Calculated properties

Compound	Space group	System	Functional	Remark	Result
CeCl2F2	Cmmm	-	r2SCAN+rVV10	-	hole effective mass along the c axis 1.1 m_0; effective mass of holes in the a direction 2.3 m_0; mh* (∥ b) 3.8 m_0
Ga2H2O9STe	P21/m	-	r2SCAN+rVV10	-	EFG Vzz (Ga) 1.45 ×10²¹ V/m²; η of the EFG at Ga 0.48; Ga quadrupolar coupling magnitude 5.98 MHz; frequency of the uppermost Ga NQR line 3.10 MHz; EFG Vzz (H) 4.05 ×10²¹ V/m²; η of the EFG at H 0.03
BaMn2O5Sr	P4/mmm	evaluated at temperature T = 300 K	r2SCAN+U	-	force from third-order IFCs as % of that from second-order IFCs at classical thermal displacements 16; percent of heat-carrying phonon scattering due to four-phonon processes 5; percentage contribution of tunneling to thermal conductivity 3
amorphous Zr71Y15Si14 oxide	-	-	r2SCAN with HSE06's shift	a learned potential made the glass	computed E_Tauc 5.144 eV; index of refraction (n) for 633 nm light 2.079
CdF8RbSr2	Pmmm	-	r2SCAN	-	volume per atom 17 A^3/atom
C7H8N2OS	P21/c	-	r2SCAN+rVV10	-	S quadrupolar coupling magnitude 28.9 MHz; frequency of the uppermost S NQR line 16.4 MHz
Cl5NaNp	C2/c	-	r2SCAN+rVV10	-	net magnetization 0.4 μB/atom
F6NiZn	R-3	-	r2SCAN+U	-	electronic part of the relative permittivity (εel) 4.06; ionic contribution to the dielectric constant 2.93; refr. index 2.01; birefringence 0.079; reflectance R (hν < Eg) 0.113; electronic part of the polarisability (αel) 10.7 Å³ per formula unit
O4SbTa	Pc	-	r2SCAN	-	O 2p PDOS per atom integrated over occupied states 4.9; occupied O 2p band centre relative to the VBM -3.80 eV
BaIn2Sb4	Pnma	-	r2SCAN+rVV10	-	electron mass parallel to the b-axis 0.096 m_0; electron effective mass along [001] 0.53 m_0; electron effective mass along a 0.83 m_0
Cu2NiS4	Imma	-	r2SCAN	-	PDOS(EF) of copper 3d orbitals per eV per atom of Cu 0.46; PDOS(EF) of nickel 3d orbitals per eV per atom of Ni 0.53; PDOS(EF) of sulfur 3p orbitals per eV per atom of S 0.64
Au2Mg3Ru	P4/mmm	-	PET-OMat-S (machine-learned potential)	-	bulk modulus 91 GPa